Calculated properties

Task: estimate the HSE06 result for Sn<sub>2</sub>TlCsSe<sub>6</sub> (space group P1, No. 1).
Answer: calculated minimum direct band gap 1.94 eV

Task: estimate the r2SCAN+rVV10 result for TaNaTe<sub>2</sub> (space group P31m, No. 157).
Answer: V/N 25.9 Å^3/atom

Q: What does r²SCAN give for Pb<sub>2</sub>MgGd<sub>2</sub> (space group P4/mbm, No. 127)?
A: The largest atomic magnetic moment is 7.22 μ_B, the saturation magnetization is 0.00 T, the absolute spin polarisation at the Fermi level is 0.0 % and the ferromagnetic stabilization energy relative to the lowest competing magnetic order is -31 meV per magnetic atom.

Task: estimate the PBEsol result for Ru<sub>4</sub>YCaSi<sub>4</sub> (space group P4/mmm, No. 123).
Answer: ω<sub>ln</sub> 21.2 meV and twice the first moment of the Eliashberg function α²F(ω) 256 meV²